## orthorhombic diiron silicide (Fe$_{2}$Si) in Cmcm
DFT (r2SCAN) results
3d-projected local density of states at the Fermi level per eV per iron atom: 0.82
3p-projected local density of states at the Fermi level per eV per silicon atom: 0.21